Calculated properties

crystal  space group  functional  lowest ω_opt(Γ) (< 0 if imaginary) [cm-1]
Hf2C  P-31m  DFT-PBEsol  63.84